Within PET-OMAD-S (machine-learned potential), ordered In0.5Al0.5Sb (space group R3m, No. 160) (-2% (0001) biaxial strain) is found to have a softest optical mode frequency at q = 0 (negative if unstable) of 37.56 cm⁻¹.

Within GGA-PBEsol, InAgSSe (space group R-3m, No. 166) (using the YAgSSe cell parameters) is found to have a softest optical mode frequency at q = 0 (negative if unstable) of -39.91 cm⁻¹.

Ti3TeO5 (space group P31m, No. 157) was studied in r2SCAN+D3(BJ)-ATM, where its softest optical mode frequency at q = 0 (negative if unstable) equals 90.38 cm⁻¹, its average electronic part of the relative permittivity equals 6.003 and its polarization-averaged long-wavelength refractive index equals 2.450.

Within DFT-LDA, Na2SiN2 (space group C2/m, No. 12) is found to have a softest optical mode frequency at q = 0 (negative if unstable) of 108.4 cm⁻¹.